crystal, symmetry, method, remark, magnetic moment [μB per formula unit]
WMnP, Pnma, r²SCAN, -, 0.00
Nb2CoCu, No. 123, PBEsol, another spin order may be lower, 1.68
Cr7Ru, No. 139, optB86b-vdW+SOC, "doubtful: a missing or small moment may come from starting with too little spin, or none", 0.00
Sr3Zr2O7, No. 139, r2SCANh, -, 0.00
CsYCoO4, No. 148, r2SCAN+U, -, 0.00
Suzuki-phase Na6MgBr8, -, r²SCAN, -, 0.00
SrNiYTaO6, No. 216, SCAN+rVV10, another spin order may be lower, 2.0
Rb2Sb4S7, No. 14, r2SCAN+rVV10, -, 0.00